Simulation summary

According to LDA, RuWMo2 (Fm-3m) has a volume of 14.7 Å³/atom.

According to r²SCAN, ZnFe2TcO6 (R3) has a gain of a non-collinear order over the lowest collinear one of 0.0 meV per magnetic atom, a gain of a non-collinear order with the crystal held of 0.0 meV per magnetic atom, a gain of a non-coplanar order over the lowest flat or collinear one of 0.0 meV per magnetic atom, a gain of the lowest order found, collinear or not, over the try's own of 0.0 meV per magnetic atom, a net moment per magnetic atom with spins free to turn of 1.00 μB and a magnetisation with spins free to turn of 0.34 T.

At the r²SCAN+U level, ilmenite-type MnSnO3 shows a density of 6.08 g/cm³ and an energy above competing phases of 1 meV/atom.

According to HSE06, Li2MgSiS4 (I-42m) has a computed band gap of 4.31 eV.

According to r²SCAN, ThRhAlSi (Cmcm) has a volume of 19.3 Å³/atom.

According to PET-OMat-S (machine-learned potential), Pb2SnS2Se (I4/mmm) (+0.75% biaxial strain in the (001) plane) has a volume of 27.7 Å³/atom.

According to GGA-PBEsol, AuCu2In (P3m1) (remark: without LO-TO splitting) has a top optical phonon of 225 cm-1.

According to r²SCAN, Ba2YAlO5 (P2_1/m) has a volume of 16.1 Å³/atom.

At the r²SCAN+rVV10 level, ThPtSn (F-43m) shows a density of 11.67 g/cm³ and a cohesive energy of 6.50 eV/atom.

According to r²SCAN, ThPtPb (F-43m) has a density of 13.04 g/cm³, an energy above competing phases of -75 meV/atom and a cohesive energy of 5.85 eV/atom.

According to r²SCAN, CsLaF4 (P4/mmm) has a computed band gap of 6.68 eV.

At the r²SCAN+U level, Co2O(PO4) (C2/c) shows a density of 4.39 g/cm³ and an energy above competing phases of 14 meV/atom.

At the r²SCAN+U level, MgV3O4 (R3m) shows a density of 5.07 g/cm³.

According to r²SCAN+U, MnTcO4 (I41md) has a largest atomic moment of 3.27 μB, a magnetisation of 0.37 T, a size of the spin polarisation at Fermi level of 52 % and a lead of parallel spins over the best other order of -43 meV per magnetic atom.

According to GGA-PBE, ordered Mg0.5Cd0.5S (P3m1) (+0.5% uniaxial strain along [1-100]) has a static permittivity of 8.1.

At the r²SCAN level, Ag3SbS4 (P3_121) shows a computed least direct gap of 0.75 eV.